Compound	Space group	Functional	Remark	Result
alpha-ZrNCl	-	r2SCAN+rVV10	or more	maximum directional electron effective mass 50 m0
B3 Cl1 Nb2	Cmcm, No. 63	r2SCAN+rVV10	-	V/N 12.4 Å^3/atom